We ran r2SCAN meta-GGA on GaY3N4 (P3m1) and found that its cell volume (8 atoms) is 131.3 Å³.
We ran r2SCAN meta-GGA on ZrIrAl (P-62m) and found that its cell volume is 156.1 Å³ and its number of atoms in the cell is 9.
When SrCuZn2Ga (Imm2) is calculated with PET-MAD-S 1.6 (machine-learned potential), the cell volume is 193.1 Å³ and the number of atoms in the cell is 10.
When CoF2 (P42/mnm) is calculated with optB86b-vdW, the cell volume is 69.90 Å³ and the number of formula units Z is 2.
When ordered Sn0.5Si0.5O2 (P21) is calculated with DFT-LDA, the cell volume is 162.0 Å³ and the number of atoms in the cell is 12.
We ran r2SCAN+SOC on Ag6In (C2/m) and found that its cell volume is 250.2 Å³ and its number of formula units Z is 2.
When SrCd2Cl6 (Pbcn) is calculated with r2SCAN+rVV10, the cell volume is 915.8 Å³, the number of formula units Z is 4 and the volume per atom is 25.44 Å³.
We ran DFT (PBEsol) on La3IrPd2Sn3 (P-62m) and found that its cell volume is 206.3 Å³, its number of formula units Z is 1 and its volume per atom is 22.93 Å³.